Simulation summary

Q: What does SOGGA11 give for LiSrAs (P63/mmc) (remark: without LO-TO splitting)?
A: The top optical phonon is 466 cm⁻¹.

Task: estimate the r2SCAN meta-GGA result for SrAgScSe3 (P21/m) (at 300 K).
Answer: lattice thermal conductivity 1.2 W/(m K), isotopically pure lattice thermal conductivity 1.2 W/(m K), lattice thermal conductivity in 100 nm grains 0.90 W/(m K), lattice thermal diffusivity 0.72 mm²/s, isochoric heat capacity 1.63 MJ/(m³ K) and heat capacity weighted anharmonic linewidth percent of frequency 4.6

Task: estimate the r2SCAN meta-GGA result for Rb2PdF5 (P4/mmm).
Answer: largest atomic moment 0.41 μB, magnetisation 0.00 T and lead of parallel spins over the best other order -56 meV per magnetic atom

Q: What does r2SCAN meta-GGA give for Sc5GeS4 (I4/m)?
A: The resistivity at 300 K of a square wire 8 nm wide in r2SCAN, with any correction for spin-orbit coupling is 33.7 μΩ cm, the Drude lifetime of the electrons at 300 K in r2SCAN, with any correction for spin-orbit coupling is 8.6 fs, the phonon-limited resistivity at 77 K by Ziman's formula in r2SCAN, with any correction for spin-orbit coupling is 2.81 μΩ cm, the plasma energy in r2SCAN, with any correction for spin-orbit coupling is 4.81 eV, the rise of the phonon-limited resistivity with temperature at 300 K is 0.381 % per K and the ratio of the highest to the lowest resistivity by direction in r2SCAN, with any correction for spin-orbit coupling is 1.07.